Calculated properties

Calculations on TlPb3Se3F (space group P3m1) with r2SCAN+rVV10 yield a calculated band gap of 0.62 eV.

Calculations on D022 TiAl3 (space group I4/mmm) with r2SCAN meta-GGA yield a cell volume per atom of 15.6 Å³/atom.

With DFT (PBE), we obtain for hexagonal LaRhSn intermetallic (space group #189) a calculated density of 8.56 g/cm³, an energy relative to competing phases of -119 meV/atom, a cohesion energy of 5.25 eV atom⁻¹ and a total DOS at the Fermi energy of 0.88 per eV per atom.

Calculations on cubic ordered K₀.₇₅Na₁.₂₅S (space group #215) with PET-OMAD-S (machine-learned potential) (remark: doubtful: the cell is unstable against strain in DFT) yield a polycrystalline shear modulus in the Voigt-Reuss-Hill approximation of 8.57 GPa, a Young's modulus E in the Hill approximation of 23.01 GPa, a Poisson's ratio νH in the Hill approximation of 0.343, an isotropic aggregate VP of 4.393 km/s, a transverse sound velocity vt of the polycrystalline aggregate of 2.150 km/s and a θD from elastic constants of 239.9 K.

Calculations on ZnTe:As,Cl ([As] = 10^20.6 cm⁻³, [Cl] = 10^20.5 cm⁻³) grown at 1000 °C with anion share 0.25 with VASP (PBEsol) yield a common logarithm of the number of holes per cubic centimeter of 19.91, a log₁₀ solid solubility (cm⁻³) of 20.75 and a supersaturation (μ − μ_sat) of 0.382 eV.

With r2SCAN+rVV10, we obtain for Rb10CdBr12F48 (space group P422) a cell volume per atom of 18.4 Å³/atom.

With rev-vdW-DF2, we obtain for ilmenite-type ZnGeO3 (space group R-3) a net spin moment of 0.00 μ_B/atom.

Calculations on B2 AuY with DFT (PBE) (remark: without LO-TO splitting) yield a maximum zone-center phonon frequency (no LO-TO splitting) of 97 cm⁻¹.

Calculations on cubic ScIr₄Zn₃ intermetallic (space group #229) with r2SCAN meta-GGA yield a calculated density of 14.77 g/cm³, a cohesion energy of 5.04 eV atom⁻¹ and a total DOS at the Fermi energy of 0.37 per eV per atom.

With r2SCAN meta-GGA, we obtain for cubic NiCu₃Be₄ intermetallic (space group #229) a net spin moment of 0.00 μ_B/atom.

With r2SCANh, we obtain for B1 BaS a net spin moment of 0.00 μ_B/atom.

With r2SCAN+rVV10, we obtain for tetragonal NaAg₂TaS₄ (sodium silver tantalum sulfide) (space group #121) a calculated density of 4.71 g/cm³, an energy relative to competing phases of 25 meV/atom and a cohesion energy of 4.30 eV atom⁻¹.